When V6SiAs (Pm-3) is calculated with HSE06, the volume is 13 Å³ per atom. When hexagonal boron nitride (0001) covered by orthorhombic strontium carbonate (100) is calculated with r2SCAN+rVV10, the work of separation is 0.32 J/m², the shortest distance across is 2.76 Å and the interface dipole is 0.03 eV. We ran PET-OMAD-S (machine-learned potential) on Ti2Ru3RhAl2 (P4/mmm, no. 123) and found that its lowest optical phonon at the zone centre (negative if imaginary) is 88.69 cm⁻¹. We ran r2SCAN with spin–orbit coupling on BaAgInSe3 (P21/m, no. 11) (remark: The undoped crystal's own electrons and holes change the coefficient by 10 μV/K or more up to 10¹⁸ per cm³ at 900 K, and the second set's often at heavier doping and lower temperature too. Those values hang on the gap, and on giving electrons and holes the same relaxation time. r2SCAN usually makes a gap too narrow. HSE06 gives these bands a gap of 1.30 eV) and found that its undoped Seebeck coefficient (best conducting, 600 K) is -236 μV/K, its undoped Seebeck coefficient (best conducting, 900 K) is -148 μV/K, its undoped Seebeck coefficient (second, 600 K) is -775 μV/K, its undoped Seebeck coefficient (second, 900 K) is -563 μV/K, its undoped Seebeck coefficient (third, 600 K) is -726 μV/K and its undoped Seebeck coefficient (third, 900 K) is -480 μV/K. When β-Al0.25Ga1.75O3/β-Al0.75Ga1.25O3, (001) orientation, at the in-plane lattice constant of β-Ga2O3 is calculated with a dielectric-dependent hybrid with spin–orbit coupling, the electron barrier from the first layer into the second is 0.438 eV, the theoretical first layer's gap is 5.231 eV and the theoretical second layer's gap is 5.714 eV. We ran r2SCAN+rVV10 on thallium(0001) on top of ruthenium diboride (110) (ruthenium diboride structure) and found that its work of separation is 1.50 J/m², its work of adhesion (at most twice the metal's surface energy) is 0.94 J/m², its contact angle is 0 degrees and its spacing is 2.37 Å. When C5H5CuN3O5 (Pnma) is calculated with r2SCAN+rVV10, the Neel temperature is 11 K, the mean field temperature is 29 K, the Curie Weiss temperature is 13 K, the magnon bandwidth is 26 meV and the fastest magnon speed is 4.3 km/s. We ran r2SCAN+rVV10 on orthorhombic lanthanum gallate (100) covered by cubic copper tantalum selenide (110) and found that its shortest distance across is 1.95 Å. When ZrV3CN3 (Amm2, no. 38) is calculated with rSCAN (remark: doubtful: it includes the strain energy of another functional's geometry), the formation energy is -1.2 eV per atom. When Sr6RhAu2 (P21/c, no. 14) is calculated with r2SCAN, the field gradient's asymmetry (Rh) is 0.97. When AgCrTiS4 (P2/m, no. 10) is calculated with r2SCAN, the mean Bader charge (Ag) is 0.57 e, the mean Bader charge (Cr) is 1.39 e, the mean Bader charge (Ti) is 1.87 e and the mean Bader charge (S) is -0.96 e. When FeCo6Zn (P-6m2, no. 187) is calculated with r2SCAN, the states at the Fermi level is 0.87 per eV per atom. We ran HSE06 on Na2Co(AsO4)(CO3) (P21/m, no. 11) and found that its theoretical least direct gap is 4.11 eV and its theoretical band gap with spin-orbit coupling is 4.04 eV. We ran r2SCAN on Cu5ZnGe (Cmmm, no. 65) and found that its volume is 13 Å³ per atom. We ran r2SCAN on lithium tantalate (LiTaO3) (R-3c, no. 167) and found that its electron density of states mass is 2.7 m_e, its effective density of conduction states at 300 K is 1.1e+20 per cm³, its distance to the next conduction band is 0.00 eV, its hole mass is 2.6 m_e, its hole density of states mass is 8.0 m_e and its effective density of valence states at 300 K is 5.7e+20 per cm³. We ran HSE06 on C4H4ClN3 (P21/c) and found that its theoretical least direct gap is 3.42 eV and its theoretical band gap with spin-orbit coupling is 3.42 eV. When U2Fe3Si5 (Ibam) is calculated with r2SCAN, the largest spin moment within a sphere is 2.10 μB and the best other order less best altermagnet is -39 meV per magnetic atom. When Mg2TiIr5B2 (P4/mbm) is calculated with r2SCAN with spin–orbit coupling (remark: The undoped crystal's own electrons and holes change the coefficient by 10 μV/K or more up to 10²¹ per cm³ at 300 K, up to 10²¹ at 600 K and up to 10²¹ at 900 K, and the second set's often at heavier doping and lower temperature too. Those values hang on the overlap, and on giving electrons and holes the same relaxation time. r2SCAN can close a real gap), the undoped Seebeck coefficient (a, 300 K) is 0 μV/K, the undoped Seebeck coefficient (a, 600 K) is 1 μV/K, the undoped Seebeck coefficient (a, 900 K) is 3 μV/K, the undoped Seebeck coefficient (c, 300 K) is 10 μV/K, the undoped Seebeck coefficient (c, 600 K) is 17 μV/K and the undoped Seebeck coefficient (c, 900 K) is 26 μV/K. When V15Au (Pmmm, no. 47) is calculated with r2SCAN, the magnetisation is 0.005 T and the spin polarisation at Fermi level is 1 %. When Sc6Pb5 (Ibam) is calculated with r2SCAN, the theoretical band gap is 0.0 eV. When Cu2HgSnSe2S2 (C2, no. 5) is calculated with HSE06 with spin–orbit coupling, the hole mass in the heaviest direction is 1.2 m_e, the hole density of states mass is 0.88 m_e and the effective density of valence states at 300 K is 2.1e+19 per cm³. We ran r2SCAN on RaCl2·H2O (Pnma, no. 62) and found that its energy above hull is 4 meV/atom, its cohesive energy is 3.90 eV/atom, its density is 4.31 g/cm³ and its formation energy with spin-orbit coupling is -1.969 eV/atom. We ran r2SCAN on CoIr (P-6m2) and found that its mean Bader basin volume (Co) is 10.3 Å³ and its mean Bader basin volume (Ir) is 15.5 Å³. When a substitutional F impurity at the Se site (F(Se)) in Cd4TeSe2S (I-42m, no. 121) is calculated with r2SCAN+rVV10 with HSE06 band edges (remark: further charges may be stable), the transition level above valence band (+1/-1) is 1.49 eV and the transition level below conduction band (+1/-1) is 0.07 eV.